Formula	Symmetry	Theory	Reflectance (450 nm) [%]	Reflectance (550 nm) [%]	Reflectance (633 nm) [%]	Reflectance (650 nm) [%]
ordered Y3GeTe1.5Se0.5	C2/m	r2SCAN+rVV10	31	32	35	35
Ba3Pd2Zn4	C2/m	r²SCAN	47	57	59	59
SrCu2Zn2	C2/c	r²SCAN	63	71	74	75
Ni9ZnSi2	P4/mmm	r²SCAN	63	67	68	68
YPd2Sn	P21/m	r²SCAN	31	44	58	58
LaMgZnGe2	I-4m2	r²SCAN	50	55	57	57
NiPdAuIn	F-43m	r²SCAN	53	58	60	60
ordered V3Ga0.5Al0.5	Pm-3	r²SCAN	56	58	56	56